Simulation summary

1. Zr4PtGa [No. 124], (1 0 2) face: r2SCAN surface energy 1.9 J/m²
2. RbCuZrSe2S [No. 63]: r2SCAN quadrupole coupling size (Cu) 10.9 MHz, highest NQR line (Cu) 5.88 MHz, field gradient Vzz (Zr) -1.57 ×10²¹ V/m², field gradient's asymmetry (Zr) 0.76, quadrupole coupling size (Zr) 6.70 MHz, highest NQR line (Zr) 1.84 MHz
3. Cu5Au6Sb [No. 10]: r2SCAN mean Bader basin volume (Cu) 11.4 Å³, mean Bader basin volume (Au) 18.8 Å³, mean Bader basin volume (Sb) 18.7 Å³
4. TaCo [No. 221], -3% (001) biaxial strain: r²SCAN+SOC (remark: not the ground state) net magnetic moment 0.9 μB per atom